According to r2SCAN, filled skutterudite ThRu4P12 has an electron DOS mass mde of 4.8 m_0, an effective density of states in the conduction band at 300 K of 2.6e+20 cm⁻³, a splitting between the lowest and second-lowest conduction bands of 0.11 eV, a hole effective mass of 0.28 m_0, a mdh* of 0.27 m_0 and a hole effective density of states (Nv) at 300 K of 3.5e+18 cm⁻³.
At the r2SCAN level, monoclinic BaSrMgSi2O7 in P21 shows an electron DOS mass mde of 0.47 m_0, an effective density of states in the conduction band at 300 K of 8e+18 cm⁻³, a splitting between the lowest and second-lowest conduction bands of 1.05 eV, a hole effective mass of 6.3 m_0, a mdh* of 9.9 m_0 and a hole effective density of states (Nv) at 300 K of 7.8e+20 cm⁻³.
According to r2SCAN, trigonal ordered Cs0.5Na0.5ZnP in P-3m1 has an electron DOS mass mde of 1.1 m_0, an effective density of states in the conduction band at 300 K of 2.9e+19 cm⁻³, a splitting between the lowest and second-lowest conduction bands of 1.20 eV, a hole effective mass of 0.47 m_0, a mdh* of 1.3 m_0 and a hole effective density of states (Nv) at 300 K of 3.8e+19 cm⁻³.
At the r²SCAN+rVV10 level, ZrN2I4 in P-1 shows an electron DOS mass mde of 4.4 m_0, an effective density of states in the conduction band at 300 K of 2.3e+20 cm⁻³, a splitting between the lowest and second-lowest conduction bands of 1.28 eV, a hole effective mass of 0.89 m_0, a mdh* of 1.5 m_0 and a hole effective density of states (Nv) at 300 K of 4.7e+19 cm⁻³.
At the r2SCAN level, Cs4NaAg3F12 in I4/mmm shows an electron DOS mass mde of 3.8 m_0, an effective density of states in the conduction band at 300 K of 1.9e+20 cm⁻³, an energy of the next same-spin conduction band above the lowest conduction band of 0.00 eV, a hole effective mass of 1.6 m_0, a mdh* of 2.7 m_0 and a hole effective density of states (Nv) at 300 K of 1.1e+20 cm⁻³.
According to r2SCAN, triclinic GaPO3Se in P1 has an electron DOS mass mde of 0.48 m_0, an effective density of states in the conduction band at 300 K of 8.3e+18 cm⁻³, a splitting between the lowest and second-lowest conduction bands of 2.23 eV, a hole effective mass of 4.6 m_0, a mdh* of 4.9 m_0 and a hole effective density of states (Nv) at 300 K of 2.7e+20 cm⁻³.
According to r²SCAN+rVV10, monoclinic Ba2MgBr6 in P21/c has an electron DOS mass mde of 0.35 m_0, an effective density of states in the conduction band at 300 K of 5.2e+18 cm⁻³, a splitting between the lowest and second-lowest conduction bands of 0.26 eV, a hole effective mass of 2.0 m_0, a mdh* of 2.3 m_0 and a hole effective density of states (Nv) at 300 K of 9e+19 cm⁻³.
According to r2SCAN, orthorhombic Ho2UO6 in Immm has an electron DOS mass mde of 9.8 m_0, an effective density of states in the conduction band at 300 K of 7.7e+20 cm⁻³, a splitting between the lowest and second-lowest conduction bands of 0.38 eV, a hole effective mass of 1.4 m_0, a mdh* of 2.4 m_0 and a hole effective density of states (Nv) at 300 K of 9.1e+19 cm⁻³.
According to r²SCAN+U+rVV10, monoclinic MnSO4·4H2O in P21/c has an electron DOS mass mde of 0.51 m_0, an effective density of states in the conduction band at 300 K of 9e+18 cm⁻³, an energy of the next same-spin conduction band above the lowest conduction band of 0.69 eV, a hole effective mass of 15 m_0, a mdh* of 12 m_0 and a hole effective density of states (Nv) at 300 K of 1e+21 cm⁻³.
According to r²SCAN+rVV10, monoclinic Ge2SiF8 in C2/m has an electron DOS mass mde of 1.8 m_0, an effective density of states in the conduction band at 300 K of 6e+19 cm⁻³, a splitting between the lowest and second-lowest conduction bands of 0.88 eV, a hole effective mass of 4.1 m_0, a mdh* of 11 m_0 and a hole effective density of states (Nv) at 300 K of 9.6e+20 cm⁻³.
At the r²SCAN+rVV10 level, monoclinic Rb3AgNp2S6 in C2/m shows an electron DOS mass mde of 12 m_0, an effective density of states in the conduction band at 300 K of 1.1e+21 cm⁻³, an energy of the next same-spin conduction band above the lowest conduction band of 0.02 eV, a hole effective mass of 7.4 m_0, a mdh* of 8.5 m_0 and a hole effective density of states (Nv) at 300 K of 6.3e+20 cm⁻³.
At the r²SCAN+U level, trigonal CaMgVF6 in P-31c shows an electron DOS mass mde of 0.35 m_0, an effective density of states in the conduction band at 300 K of 5.3e+18 cm⁻³, an energy of the next same-spin conduction band above the lowest conduction band of 1.16 eV, an energy offset to the CBM of the other spin channel of 0.26 eV, a mdh* of 43 m_0 and a hole effective density of states (Nv) at 300 K of 7e+21 cm⁻³.
At the r²SCAN+rVV10 level, C20H12N6O2 in P21/c shows an electron DOS mass mde of 4.3 m_0, an effective density of states in the conduction band at 300 K of 2.2e+20 cm⁻³, a splitting between the lowest and second-lowest conduction bands of 0.00 eV, a hole effective mass of 1.9 m_0, a mdh* of 6.9 m_0 and a hole effective density of states (Nv) at 300 K of 4.6e+20 cm⁻³.
According to r²SCAN+rVV10, Ca(HSeO4)2·H2O in P21/c has an electron DOS mass mde of 0.62 m_0, an effective density of states in the conduction band at 300 K of 1.2e+19 cm⁻³, a splitting between the lowest and second-lowest conduction bands of 0.31 eV, a hole effective mass of 4.4 m_0, a mdh* of 6.0 m_0 and a hole effective density of states (Nv) at 300 K of 3.7e+20 cm⁻³.
At the r²SCAN+U level, NiNb2O6 in P1 shows an electron DOS mass mde of 5.2 m_0, an effective density of states in the conduction band at 300 K of 2.9e+20 cm⁻³, an energy of the next same-spin conduction band above the lowest conduction band of 0.21 eV, an energy offset to the CBM of the other spin channel of 0.00 eV, a hole effective mass of 2.0 m_0 and a mdh* of 3.8 m_0.
At the r2SCAN level, monoclinic SrAl4O7 in C2/c shows an electron DOS mass mde of 0.44 m_0, an effective density of states in the conduction band at 300 K of 7.2e+18 cm⁻³, a splitting between the lowest and second-lowest conduction bands of 2.40 eV, a hole effective mass of 2.1 m_0, a mdh* of 6.6 m_0 and a hole effective density of states (Nv) at 300 K of 4.2e+20 cm⁻³.
According to r²SCAN+rVV10, orthorhombic CsGdCrS3 in Cmcm has an electron DOS mass mde of 2.0 m_0, an effective density of states in the conduction band at 300 K of 7e+19 cm⁻³, an energy of the next same-spin conduction band above the lowest conduction band of 0.04 eV, a hole effective mass of 3.3 m_0, a mdh* of 5.4 m_0 and a hole effective density of states (Nv) at 300 K of 3.1e+20 cm⁻³.
According to r²SCAN+rVV10, rhombohedral Ag2TcCl6 in R-3 has an electron DOS mass mde of 4.7 m_0, an effective density of states in the conduction band at 300 K of 2.6e+20 cm⁻³, an energy of the next same-spin conduction band above the lowest conduction band of 0.08 eV, a hole effective mass of 3.9 m_0, a mdh* of 4.2 m_0 and a hole effective density of states (Nv) at 300 K of 2.2e+20 cm⁻³.
At the r²SCAN+U level, rhombohedral Tl3VF6 in R-3m shows an electron DOS mass mde of 15 m_0, an effective density of states in the conduction band at 300 K of 1.5e+21 cm⁻³, an energy of the next same-spin conduction band above the lowest conduction band of 0.63 eV, an energy offset to the CBM of the other spin channel of 0.77 eV, a hole effective mass of 18 m_0 and a mdh* of 24 m_0.
At the r2SCAN level, α-CoC4N6 shows an electron DOS mass mde of 2.6 m_0, an effective density of states in the conduction band at 300 K of 1e+20 cm⁻³, an energy of the next same-spin conduction band above the lowest conduction band of 0.09 eV, an energy offset to the CBM of the other spin channel of 2.83 eV, a hole effective mass of 5.8 m_0 and a mdh* of 8.8 m_0.
According to r²SCAN+U, CeNi(BO3)2 in R-3 has an electron DOS mass mde of 48 m_0, an effective density of states in the conduction band at 300 K of 8.4e+21 cm⁻³, an energy of the next same-spin conduction band above the lowest conduction band of 0.01 eV, a hole effective mass of 5.3 m_0, a mdh* of 7.0 m_0 and a hole effective density of states (Nv) at 300 K of 4.6e+20 cm⁻³.
According to r²SCAN+rVV10, orthorhombic GaRhSe3 in Pnma has an electron DOS mass mde of 2.8 m_0, an effective density of states in the conduction band at 300 K of 1.2e+20 cm⁻³, a splitting between the lowest and second-lowest conduction bands of 0.00 eV, a hole effective mass of 1.7 m_0, a mdh* of 3.7 m_0 and a hole effective density of states (Nv) at 300 K of 1.8e+20 cm⁻³.
According to r²SCAN+rVV10, tetragonal CsGe2Cl5 in I4/mcm has an electron DOS mass mde of 1.2 m_0, an effective density of states in the conduction band at 300 K of 3.4e+19 cm⁻³, a splitting between the lowest and second-lowest conduction bands of 0.47 eV, a hole effective mass of 4.6 m_0, a mdh* of 8.6 m_0 and a hole effective density of states (Nv) at 300 K of 6.3e+20 cm⁻³.
At the r2SCAN level, orthorhombic AgTaO3 in Cmcm shows an electron DOS mass mde of 0.86 m_0, an effective density of states in the conduction band at 300 K of 2e+19 cm⁻³, a splitting between the lowest and second-lowest conduction bands of 0.01 eV, a hole effective mass of 2.4 m_0, a mdh* of 2.5 m_0 and a hole effective density of states (Nv) at 300 K of 1e+20 cm⁻³.
According to r²SCAN+U, tetragonal Sr2CrSnO6 in P4/mmm has an electron DOS mass mde of 14 m_0, an effective density of states in the conduction band at 300 K of 1.4e+21 cm⁻³, an energy of the next same-spin conduction band above the lowest conduction band of 1.17 eV, a hole effective mass of 3.4 m_0, a mdh* of 5.8 m_0 and a hole effective density of states (Nv) at 300 K of 3.5e+20 cm⁻³.
At the r2SCAN level, TlAgAu2F8 in I-4 shows an electron DOS mass mde of 6.8 m_0, an effective density of states in the conduction band at 300 K of 4.4e+20 cm⁻³, a splitting between the lowest and second-lowest conduction bands of 0.88 eV, a hole effective mass of 3.8 m_0, a mdh* of 14 m_0 and a hole effective density of states (Nv) at 300 K of 1.3e+21 cm⁻³.
At the r2SCAN level, monoclinic Ag3VCl2F6 in C2/m shows an electron DOS mass mde of 18 m_0, an effective density of states in the conduction band at 300 K of 1.9e+21 cm⁻³, a splitting between the lowest and second-lowest conduction bands of 0.00 eV, a hole effective mass of 1.2 m_0, a mdh* of 1.2 m_0 and a hole effective density of states (Nv) at 300 K of 3.3e+19 cm⁻³.
At the r²SCAN+U level, monoclinic CrS2IO8 in C2/m shows an electron DOS mass mde of 4.2 m_0, an effective density of states in the conduction band at 300 K of 2.1e+20 cm⁻³, an energy of the next same-spin conduction band above the lowest conduction band of 0.03 eV, a hole effective mass of 5.1 m_0, a mdh* of 7.7 m_0 and a hole effective density of states (Nv) at 300 K of 5.3e+20 cm⁻³.
According to r2SCAN, monoclinic BaSF6 in C2 has an electron DOS mass mde of 2.8 m_0, an effective density of states in the conduction band at 300 K of 1.2e+20 cm⁻³, a splitting between the lowest and second-lowest conduction bands of 1.57 eV, a hole effective mass of 5.5 m_0, a mdh* of 7.5 m_0 and a hole effective density of states (Nv) at 300 K of 5.1e+20 cm⁻³.
At the r²SCAN+rVV10 level, LiSrInAs2 in C2/m shows an electron DOS mass mde of 0.12 m_0, an effective density of states in the conduction band at 300 K of 1e+18 cm⁻³, a splitting between the lowest and second-lowest conduction bands of 0.92 eV, a hole effective mass of 0.31 m_0, a mdh* of 0.66 m_0 and a hole effective density of states (Nv) at 300 K of 1.4e+19 cm⁻³.
According to r²SCAN+rVV10, trigonal ordered Cs0.5Rb0.5ZnSb in P-3m1 has an electron DOS mass mde of 0.96 m_0, an effective density of states in the conduction band at 300 K of 2.3e+19 cm⁻³, a splitting between the lowest and second-lowest conduction bands of 0.10 eV, a hole effective mass of 0.35 m_0, a mdh* of 0.96 m_0 and a hole effective density of states (Nv) at 300 K of 2.4e+19 cm⁻³.
At the r²SCAN+U level, La2CoGaO6 in R-3 shows an electron DOS mass mde of 2.2 m_0, an effective density of states in the conduction band at 300 K of 8.1e+19 cm⁻³, a splitting between the lowest and second-lowest conduction bands of 1.15 eV, a hole effective mass of 4.0 m_0, a mdh* of 9.7 m_0 and a hole effective density of states (Nv) at 300 K of 7.6e+20 cm⁻³.